DFT results

Q: What does a learned potential give for a-Al0.71Si0.2Ti0.09O1.65?
A: The density is 2.843 g/cm³, the number density is 81.749 atoms/nm³ and the mean coordination of the cations is 4.431.

Task: estimate the DFT-r2SCAN result for orthorhombic ZnAl2SiN4 (#31).
Answer: density 4.08 g/cm³, energy above competing phases -6 meV/atom and cohesive energy 5.36 eV/atom

Q: What does DFT-r2SCAN give for orthorhombic Dy2MgS4 (#36)?
A: The density is 5.25 g/cm³ and the energy above competing phases is 18 meV/atom.
Measurements on Dy2MgS4 (Cmc21) find a density of 5.26 g/cm³ (MnY2S4 type, X-ray).

Task: estimate the DFT-r2SCAN result for Ti2TaSn (Cmcm).
Answer: density 9.17 g/cm³, energy above competing phases -9 meV/atom, cohesive energy 5.45 eV/atom and states at Fermi level 0.86 per eV per atom

Q: What does r²SCAN+U give for trigonal Mn2HF3 (#164)?
A: The density is 3.60 g/cm³ and the energy above competing phases is 59 meV/atom.

Task: estimate the r²SCAN+rVV10 result for GdW17S36 (P-6m2).
Answer: density 7.40 g/cm³, energy above competing phases 81 meV/atom, cohesive energy 5.67 eV/atom and states at Fermi level 0.12 per eV per atom

Q: What does DFT-r2SCAN give for trigonal Co2UN2 (#164)?
A: The density is 11.09 g/cm³, the energy above competing phases is 463 meV/atom, the cohesive energy is 5.37 eV/atom and the states at Fermi level is 0.52 per eV per atom.

Q: What does DFT-r2SCAN give for SrInVO5 (C2/c)?
A: The density is 4.85 g/cm³, the energy above competing phases is 35 meV/atom and the cohesive energy is 5.51 eV/atom.

Task: estimate the DFT-r2SCAN result for TiPdPb (F-43m).
Answer: density 9.75 g/cm³, energy above competing phases -11 meV/atom and cohesive energy 4.25 eV/atom

Task: estimate the r²SCAN+rVV10 result for monoclinic TiMn3RuP4 (#12).
Answer: density 5.88 g/cm³, cohesive energy 4.73 eV/atom and states at Fermi level 0.466 per eV per atom

Q: What does r²SCAN+U+rVV10 give for triclinic W2MoO7 (#1)?
A: The density is 8.08 g/cm³ and the energy above competing phases is 23 meV/atom.

Q: What does DFT-PBEsol give for orthorhombic Eu2Bi3 (#71)?
A: The density is 9.707 g/cm³, the mean distance to the nearest neighbour is 3.265 Å, the lattice constant a is 4.439 Å, the lattice constant b is 7.990 Å, the lattice constant c is 8.979 Å and the mean distance from the Eu site to its 8 nearest neighbours is 3.391 Å.

Task: estimate the DFT-r2SCAN result for rhombohedral Nd3ErO6 (#148).
Answer: density 7.01 g/cm³ and energy above competing phases -5 meV/atom

Task: estimate the DFT-r2SCAN result for VMnC (P4/mmm).
Answer: density 5.89 g/cm³, energy above competing phases 124 meV/atom, cohesive energy 5.47 eV/atom and states at Fermi level 0.63 per eV per atom

Q: What does DFT-r2SCAN give for ullmannite-type PdSbS?
A: The density is 7.10 g/cm³, the energy above competing phases is -46 meV/atom, the cohesive energy is 3.65 eV/atom and the states at Fermi level is 0.35 per eV per atom.

Task: estimate the r²SCAN+rVV10 result for a-Zn0.58Sn0.25In0.1Ge0.07O1.37 (remark: a learned potential made the glass).
Answer: density 6.111 g/cm³, Young's modulus 109.885 GPa, mean coordination of the cations 4.936, mean bond length 2.026 Å and formation energy -1.674 eV/atom